Crystal	Symmetry	Case	Functional	Lowest optical phonon frequency at Γ (imaginary shown as negative) [1/cm]
cubic In4Co4BiSb3	P-43m	-1% [110] uniaxial strain	PET-OMat-S (machine-learned potential)	60.63